DFT results

MACE-MPA-0 (machine-learned potential) run on Ca2TiTaO6 in P4/mmm finished: unit cell volume = 124.8 Å³, number of formula units Z = 1
DFT-r2SCAN run on RbCdCO3F in P-6c2, no. 188 finished: cell volume (14 atoms) = 214.2 Å³
EAM (force field) run on Ni2Cu in P-3m1 finished: volume of the conventional unit cell = 33.53 Å³, number of atoms in the cell = 3, volume per atom = 11.18 Å³
r2SCAN+rVV10 run on Ir2LaSi2 in I4/mmm, no. 139 finished: cell volume V (Z = 2) = 174.9 Å³
DFT-PBEsol run on Pt6CdAg3 in Pm finished: volume of the unit cell = 156.5 Å³, number of formula units Z = 1
DFT (LDA) run on CaAgZnSi2 in I-4m2 finished: cell volume V (Z = 2) = 174.3 Å³
r2SCAN+rVV10 run on WCrMn3N5 in P2_1, no. 4 finished: cell volume V = 243.6 Å³, number of formula units Z = 2
DFT-PBEsol run on GaB5As6 in Pmm2 finished: conventional cell volume = 179.0 Å³, number of atoms in the cell = 12
DFT-PBE run on SRO (SrRuO3) in P4/mmm, no. 123 finished: volume of the conventional unit cell (5 atoms) = 62.45 Å³, volume per atom = 12.49 Å³
PET-OMat-S (machine-learned potential) run on Mo2CoNi in Pmmm finished: unit-cell volume = 52.05 Å³, number of formula units Z = 1
vdW-DF run on TiSnS4 in P-3m1 finished: unit-cell volume = 140.3 Å³, number of formula units Z = 1, volume per atom = 23.38 Å³
PBEsol+U run on HfTiSi2O8 in Immm finished: unit cell volume = 232.9 Å³, number of atoms in the cell = 24
DFT-HSE06 run on barium azide (Ba(N3)2) in P2_1/m, no. 11 finished: volume of the unit cell = 231.0 Å³, number of atoms in the cell = 14
DFT-r2SCAN run on RhTaO4 in Cmm2 finished: volume of the unit cell = 537.6 Å³, number of atoms in the cell = 48, volume per atom = 11.20 Å³
DFT-PBEsol run on Pd2ZrMg in P4/mmm, no. 123 finished: volume of the unit cell (Z = 1) = 68.05 Å³, volume per atom = 17.01 Å³
DFT-PBE run on Sn3Si4C5Ge2 in Cm, no. 8 finished: unit-cell volume (Z = 2) = 437.7 Å³, volume per atom = 15.63 Å³
Tersoff (force field) run on diamond cubic Si in Fd-3m finished: unit cell volume = 160.3 Å³, number of atoms in the cell = 8
PET-OMat-S (machine-learned potential) run on As3Se2S in P-3m1, no. 164 (remark: doubtful: it relaxed to a cell whose proportions differ from the given one's by over 8%) finished: volume of the unit cell = 125.2 Å³, number of atoms in the cell = 6
DFT-r2SCAN run on Ni4Co4AsP3 in I4mm, no. 107 finished: unit-cell volume = 270.3 Å³, number of formula units Z = 2
DFT-r2SCAN run on Ca2RhPdGa in Imm2 finished: unit cell volume = 208.9 Å³, number of formula units Z = 2, volume per atom = 20.89 Å³
DFT-r2SCAN run on Pt2PdGd in P4/mmm, no. 123 finished: unit cell volume (4 atoms) = 69.84 Å³
vdW-DF3-opt2 run on In8Co in P-62m, no. 189 finished: volume of the conventional unit cell = 211.5 Å³, number of formula units Z = 1
r2SCAN+rVV10 run on Ba3Li4As4 in Immm, no. 71 finished: cell volume V (22 atoms) = 527.3 Å³
r2SCAN+rVV10 run on YSbTe in I4/mmm, no. 139 finished: volume of the conventional unit cell = 336.6 Å³, number of formula units Z = 4, volume per atom = 28.05 Å³
r2SCAN+rVV10 run on PbBa2B6O12 in R-3, no. 148 finished: unit-cell volume (hexagonal axes) = 820.9 Å³, number of formula units Z = 3
DFT-PBEsol run on BiCuO2 in Immm, no. 71 finished: cell volume = 260.8 Å³, number of formula units Z = 4
DFT-r2SCAN run on Zn3Ca2SiP2 in P6_3/mmc, no. 194 finished: unit cell volume = 317.1 Å³, number of atoms in the cell = 16
DFT-r2SCAN run on Zr2S in P6_3/mmc, no. 194 finished: unit cell volume = 122.6 Å³, number of atoms in the cell = 6
SevenNet-l3i5+D3(BJ) (machine-learned potential) run on TiMg2SiO6 in R3, no. 146 finished: volume of the conventional unit cell (hexagonal axes, 30 atoms) = 287.2 Å³, volume per atom = 9.574 Å³
GFN1-xTB (tight binding) run on W3MoS5TeSe2 in Pm (remark: doubtful: it relaxed to a cell whose proportions differ from the given one's by over 8%) finished: volume of the unit cell = 215.1 Å³, number of atoms in the cell = 12, volume per atom = 17.92 Å³
DFT (LDA) run on In2Ga4PSb5 in P3m1, no. 156 finished: conventional cell volume = 340.3 Å³, number of atoms in the cell = 12
PET-MAD-S 1.6 (machine-learned potential) run on BiTaSe4 in I41/a finished: unit cell volume = 656.6 Å³, number of atoms in the cell = 24, volume per atom = 27.36 Å³